1. chalcopyrite MgSnAs2 (I-42d), As vacancy (V_As): DD-RSH-CAM (0/+) charge transition level above the VBM 0.70 eV, (0/+) charge transition level below the CBM 0.76 eV, (-/0) charge transition level above the VBM 0.99 eV, (-/0) charge transition level below the CBM 0.47 eV
2. 15R-zinc(II) sulfide, Cl dopant on a S site (Cl_S), Wyckoff position 3a (0, 0, 0.58): r²SCAN with HSE06 band edges (-/+) charge transition level above the VBM 3.28 eV, (-/+) charge transition level below the CBM 0.15 eV
3. monoclinic KSi2P3 (C2/c), Si interstitial (Si_i): r²SCAN with HSE06 band edges (+/2+) charge transition level above the VBM 1.12 eV, (+/2+) charge transition level below the CBM 0.56 eV, (0/+) charge transition level above the VBM 1.28 eV, (0/+) charge transition level below the CBM 0.40 eV
4. half-Heusler NbRuSb (F-43m), Ge dopant on a Sb site (Ge_Sb): HSE (-/0) charge transition level above the VBM 0.00 eV, (-/0) charge transition level below the CBM 1.02 eV
5. rutile tin(IV) oxide, Ca dopant on a Sn site (Ca_Sn): r²SCAN with HSE06 band edges (2-/-) charge transition level above the VBM 1.50 eV, (2-/-) charge transition level below the CBM 1.34 eV
6. monoclinic Sc2(SeO3)2(SeO4) (P2_1/c), Se vacancy (V_Se), 4e site (0.29, 0.1, 0.05): DD-RSH-CAM (0/+) charge transition level above the VBM 3.24 eV, (0/+) charge transition level below the CBM 4.50 eV, (-/0) charge transition level above the VBM 4.13 eV, (-/0) charge transition level below the CBM 3.61 eV, (2-/-) charge transition level above the VBM 4.92 eV, (2-/-) charge transition level below the CBM 2.82 eV
7. tetragonal AuCl (aurous chloride) (I4_1/amd), S dopant on a Cl site (S_Cl): DD-RSH-CAM (-/0) charge transition level above the VBM 1.63 eV, (-/0) charge transition level below the CBM 1.41 eV
8. Cu4Zr7S16 (R3m), interstitial H: HSE (0/+) charge transition level above the VBM 1.09 eV, (0/+) charge transition level below the CBM 0.00 eV
9. monoclinic CaMgSi2O6 (calcium magnesium disilicate) (C2/c), interstitial H (H_i): r²SCAN with HSE06 band edges (-/+) charge transition level above the VBM 3.94 eV, (-/+) charge transition level below the CBM 2.56 eV
10. orthorhombic Lu3AlO6 (Cmc2_1), Al interstitial (Al_i): r²SCAN with HSE06 band edges (0/+) charge transition level above the VBM 5.08 eV, (0/+) charge transition level below the CBM 0.71 eV
11. hexagonal MoN2 (molybdenum dinitride) (P6_3/mmc), N vacancy (V_N): r²SCAN with HSE06 band edges (0/+) charge transition level above the VBM 0.36 eV, (0/+) charge transition level below the CBM 1.22 eV, (-/0) charge transition level above the VBM 0.66 eV, (-/0) charge transition level below the CBM 0.92 eV, (2-/-) charge transition level above the VBM 1.46 eV, (2-/-) charge transition level below the CBM 0.12 eV
12. HgBeS2 (I-42d), Al on Be's site: DD-RSH-CAM (0/+) charge transition level above the VBM 2.83 eV, (0/+) charge transition level below the CBM 0.02 eV
13. orthorhombic BaSc2Te4 (Pnma), interstitial H (H_i): r²SCAN+rVV10 with HSE06 band edges (-/+) charge transition level above the VBM 0.60 eV, (-/+) charge transition level below the CBM 0.44 eV
14. Ba2NH (R-3m), interstitial H: HSE (-/+) charge transition level above the VBM 1.72 eV, (-/+) charge transition level below the CBM 0.26 eV
15. ferroelectric orthorhombic zirconium oxide, F dopant on an O site (F_O), Wyckoff position 4a (0.13, 0.43, 0.36): r²SCAN with HSE06 band edges (remark: further charges may be stable) (0/+) charge transition level above the VBM 4.91 eV, (0/+) charge transition level below the CBM 0.58 eV
16. K2NiF4-type calcium orthosilicate (I4/mmm), Si vacancy (V_Si): r²SCAN with HSE06 band edges (4-/3-) charge transition level above the VBM 2.58 eV, (4-/3-) charge transition level below the CBM 3.54 eV
17. orthorhombic C6H7BrO3 (P2_12_12_1), H vacancy (V_H): DD-RSH-CAM (remark: further charges may be stable) (0/+) charge transition level above the VBM 1.05 eV, (0/+) charge transition level below the CBM 6.25 eV, (-/0) charge transition level above the VBM 4.64 eV, (-/0) charge transition level below the CBM 2.66 eV
18. orthorhombic barium indium oxide, In interstitial (In_i): HSE (+/3+) charge transition level above the VBM 1.76 eV, (+/3+) charge transition level below the CBM 0.42 eV
19. orthorhombic ordered Ga0.2Al0.8Sb (Imm2), Mg dopant on an Al site (Mg_Al), 4d site at (0, 0.2, 0.0): r²SCAN+rVV10 with HSE06 band edges (-/0) charge transition level above the VBM 0.03 eV, (-/0) charge transition level below the CBM 1.57 eV
20. cubic Y3Au3Bi4 (I-43d), interstitial H (H_i): DD-RSH-CAM (remark: further charges may be stable) (-/+) charge transition level above the VBM 0.51 eV, (-/+) charge transition level below the CBM 0.09 eV
21. monoclinic AgGeSbO5 (C2/c), vanadium dopant on a Sb site: r²SCAN with HSE06 band edges (-/0) charge transition level above the VBM 1.77 eV
22. B-tantalum(V) oxide, Er dopant on a Ta site (Er_Ta): DD-RSH-CAM (remark: further charges may be stable; 4f levels left out) (-/0) charge transition level above the VBM 1.55 eV, (-/0) charge transition level below the CBM 4.15 eV, (2-/-) charge transition level above the VBM 2.10 eV, (2-/-) charge transition level below the CBM 3.61 eV
23. triclinic Mg4TiN4 (P-1), Ti interstitial (Ti_i): HSE (3+/4+) charge transition level above the VBM 1.64 eV, (3+/4+) charge transition level below the CBM 1.14 eV
24. chalcopyrite AgGaS2 (I-42d), S on Ga's site: HSE (+/2+) charge transition level above the VBM 0.11 eV, (+/2+) charge transition level below the CBM 2.13 eV, (0/+) charge transition level above the VBM 0.23 eV, (0/+) charge transition level below the CBM 2.02 eV, (-/0) charge transition level above the VBM 1.09 eV, (-/0) charge transition level below the CBM 1.16 eV
25. Zr3O3N2 (Cm), O vacancy, site 2a at 0.9 0 0.55: HSE (remark: further charges may be stable) (+/2+) charge transition level above the VBM 2.31 eV, (+/2+) charge transition level below the CBM 1.57 eV, (0/+) charge transition level above the VBM 2.94 eV, (0/+) charge transition level below the CBM 0.93 eV
26. orthorhombic Ba(NO3)Cl (Pnma), O vacancy (V_O), on the 8d position, fractional coordinates 0.07, 0.55, 0.35: HSE (remark: further charges may be stable) (+/2+) charge transition level above the VBM 0.44 eV, (+/2+) charge transition level below the CBM 4.46 eV, (0/+) charge transition level above the VBM 1.15 eV, (0/+) charge transition level below the CBM 3.74 eV
27. orthorhombic ScSbTe3 (Pnma), Sb-on-Te antisite defect (Sb_Te), Wyck. 4c, x/a = 0.29, y/b = 0.25, z/c = 0.21: r²SCAN+rVV10 with HSE06 band edges (-/0) charge transition level above the VBM 0.17 eV, (-/0) charge transition level below the CBM 0.98 eV
28. rhombohedral LaAlO3 (R-3c), N on O's site: r²SCAN with HSE06 band edges (remark: further charges may be stable) (0/+) charge transition level above the VBM 1.41 eV, (0/+) charge transition level below the CBM 3.91 eV, (-/0) charge transition level above the VBM 2.04 eV, (-/0) charge transition level below the CBM 3.27 eV
29. LaSe2 (P21/c), interstitial H: r²SCAN+rVV10 with HSE06 band edges (-/+) charge transition level above the VBM 0.55 eV, (-/+) charge transition level below the CBM 0.13 eV
30. AgCuCdGeSe4 (I-4), F on Se's site: DD-RSH-CAM (0/+) charge transition level above the VBM 1.12 eV, (0/+) charge transition level below the CBM 0.00 eV
31. wurtzite boron monophosphide, Be dopant on a B site (Be_B): r²SCAN with HSE06 band edges (-/0) charge transition level above the VBM 0.08 eV, (-/0) charge transition level below the CBM 1.63 eV
32. monoclinic CaAgSbTe3 (P2_1/m), interstitial H (H_i): r²SCAN+rVV10 with HSE06 band edges (-/+) charge transition level above the VBM 0.70 eV, (-/+) charge transition level below the CBM 0.52 eV